Calculated properties

r²SCAN with HSE06 band edges run on monoclinic Sr₂BiScO₆ [P2₁/c], v_Sr defect, in the growth that favours it most finished: formation energy ΔEf with the Fermi level at the center of the bandgap = 3.25 eV
r²SCAN+rVV10 with HSE06 band edges run on K2AgSb [Cmcm], Sn on Sb's site, in the growth that favours it most finished: formation energy ΔEf with the Fermi level at the center of the bandgap = 0.62 eV
r²SCAN with HSE06 band edges run on monoclinic ordered AgBSe₀.₅S₁.₅ [C2], F_Se defect, in the growth that favours it most finished: formation energy ΔEf with the Fermi level at the center of the bandgap = 1.05 eV
r²SCAN with HSE06 band edges run on monoclinic NdCuS₂ [P2₁/c], v_Cu defect, in the growth that favours it most finished: formation energy ΔEf with the Fermi level at the center of the bandgap = -0.22 eV
r²SCAN+rVV10 with HSE06 band edges run on cubic Zn₃BeTe₄ [P-43m], Cr_Zn defect, in the growth that favours it most finished: formation energy ΔEf with the Fermi level at the center of the bandgap = 0.92 eV
r²SCAN with HSE06 band edges run on Cu3PSe2S2 [Pmn21], Ni on Cu's site, site 4b at 0.25 0.34 0.46, in the growth that favours it most finished: formation energy ΔEf with the Fermi level at the center of the bandgap = 0.71 eV
r²SCAN with HSE06 band edges run on monoclinic CoP₂ [P2₁/c], Ge_P defect, site 4e at 0.34 0.63 0.13, in the growth that favours it most finished: formation energy ΔEf with the Fermi level at the center of the bandgap = 0.71 eV
r²SCAN+rVV10 with HSE06 band edges run on Zn4Te3Se [P-43m], Li on Zn's site, in the growth that favours it most finished: formation energy ΔEf with the Fermi level at the center of the bandgap = 0.01 eV
r²SCAN+rVV10 with HSE06 band edges run on Sr3BiN [Pm-3m], interstitial Bi, in the growth that favours it most finished: formation energy ΔEf with the Fermi level at the center of the bandgap = 3.97 eV
r²SCAN with HSE06 band edges run on pseudocubic Si3P4 [P-43m], interstitial Si, in the growth that favours it most (remark: further charges may be stable) finished: formation energy ΔEf with the Fermi level at the center of the bandgap = 1.42 eV
r²SCAN+rVV10 with HSE06 band edges run on orthorhombic Cd₃TeS₂ [Fdd2], N_Te defect, in the growth that favours it most (remark: further charges may be stable) finished: formation energy ΔEf with the Fermi level at the center of the bandgap = 2.87 eV
r²SCAN with HSE06 band edges run on half-Heusler TiPtGe [F-43m], Si on Ge's site, in the growth that favours it most finished: formation energy ΔEf with the Fermi level at the center of the bandgap = 0.01 eV
r²SCAN with HSE06 band edges run on BaO2 [C2/c], Ba vacancy, in equilibrium with the phases into which the crystal would decompose (remark: further charges may be stable) finished: formation energy ΔEf with the Fermi level at the center of the bandgap = -0.59 eV
r²SCAN+rVV10 with HSE06 band edges run on triclinic K₃AlAs₂ [P-1], Alᵢ defect, in the growth that favours it most finished: formation energy ΔEf with the Fermi level at the center of the bandgap = 1.41 eV
r²SCAN with HSE06 band edges run on BiMg2O2(PO4) [Pnma], N on O's site, site 4c at 0.26 0.25 0.31, in the growth that favours it most finished: formation energy ΔEf with the Fermi level at the center of the bandgap = 3.43 eV
r²SCAN with HSE06 band edges run on trigonal LiInMo₃O₈ [P3m1], lithium-site vanadium, in the growth that favours it most (remark: further charges may be stable) finished: formation energy ΔEf with the Fermi level at the center of the bandgap = 0.65 eV
r²SCAN with HSE06 band edges run on monoclinic AgSnO(AsO₄) [C2/c], Sn_As defect, in equilibrium with the phases into which the crystal would decompose (remark: further charges may be stable) finished: formation energy ΔEf with the Fermi level at the center of the bandgap = 2.44 eV
r²SCAN+rVV10 with HSE06 band edges run on orthorhombic MgHg₂Se₃ [Imm2], Nd_Hg defect, in the growth that favours it most finished: formation energy ΔEf with the Fermi level at the center of the bandgap = 0.84 eV
r²SCAN with HSE06 band edges run on monoclinic ordered Mg₀.₂₅Zn₀.₇₅O [Cm], Al_Mg defect, in the growth that favours it most finished: formation energy ΔEf with the Fermi level at the center of the bandgap = -1.08 eV
r²SCAN with HSE06 band edges run on orthorhombic Zn₂BeO₃ [Imm2], Be_Zn defect, in the growth that favours it most finished: formation energy ΔEf with the Fermi level at the center of the bandgap = 0.35 eV
r²SCAN+rVV10 with HSE06 band edges run on cubic ordered CdTe₀.₇₅Se₀.₂₅ [P-43m], v_Se defect, in the growth that favours it most (remark: further charges may be stable) finished: formation energy ΔEf with the Fermi level at the center of the bandgap = 1.35 eV
r²SCAN with HSE06 band edges run on monoclinic Pb₂O₃ [P2₁/c], v_O defect, site 4e at 0.37 0.13 0.76, in equilibrium with the phases into which the crystal would decompose (remark: further charges may be stable) finished: formation energy ΔEf with the Fermi level at the center of the bandgap = 1.20 eV
r²SCAN+rVV10 with HSE06 band edges run on tetragonal CaGa₂Se₄ [I422], La_Ca defect, in the growth that favours it most (remark: further charges may be stable) finished: formation energy ΔEf with the Fermi level at the center of the bandgap = -0.03 eV
r²SCAN+rVV10 with HSE06 band edges run on alpha-ZrI₂, Te_I defect, site 2e at 0.95 0.25 0.65, in the growth that favours it most finished: formation energy ΔEf with the Fermi level at the center of the bandgap = 0.44 eV
r²SCAN+rVV10 with HSE06 band edges run on C5H5AgClN3O3 [P21212], F on O's site, site 4c at 0.13 0.4 0.53, in equilibrium with the phases into which the crystal would decompose finished: formation energy ΔEf with the Fermi level at the center of the bandgap = 0.13 eV
r²SCAN+rVV10 with HSE06 band edges run on tetragonal AgIn₃P₂Se₂ [P-4m2], F_Se defect, in the growth that favours it most (remark: further charges may be stable) finished: formation energy ΔEf with the Fermi level at the center of the bandgap = 1.09 eV
r²SCAN with HSE06 band edges run on chalcopyrite MgSiAs₂, P_Si defect, in the growth that favours it most (remark: further charges may be stable) finished: formation energy ΔEf with the Fermi level at the center of the bandgap = 1.16 eV
r²SCAN+rVV10 with HSE06 band edges run on tetragonal AgInTe₂ [I-42d], Hᵢ defect, in the growth that favours it most finished: formation energy ΔEf with the Fermi level at the center of the bandgap = 1.69 eV
r²SCAN+rVV10 with HSE06 band edges run on ordered AgIn₀.₅Ga₀.₅Se₂ [I-4, tetragonal], erbium-for-silver substitution, site 2a at 0 0 0, in the growth that favours it most (remark: further charges may be stable) finished: formation energy ΔEf with the Fermi level at the center of the bandgap = 1.50 eV
r²SCAN with HSE06 band edges run on orthorhombic CuInHfS₄ [Imma], F_S defect, site 8h at 0 0.01 0.25, in the growth that favours it most (remark: further charges may be stable) finished: formation energy ΔEf with the Fermi level at the center of the bandgap = 0.27 eV
r²SCAN with HSE06 band edges run on benitoite-type BaSi₄O₉, v_O defect, site 12l at 0.11 0.44 0.11, in the growth that favours it most (remark: further charges may be stable) finished: formation energy ΔEf with the Fermi level at the center of the bandgap = 1.52 eV
r²SCAN with HSE06 band edges run on orthorhombic ordered ZnSn₀.₅Si₀.₅N₂ [Pmn2₁], Pr_Zn defect, in equilibrium with the phases into which the crystal would decompose finished: formation energy ΔEf with the Fermi level at the center of the bandgap = 2.12 eV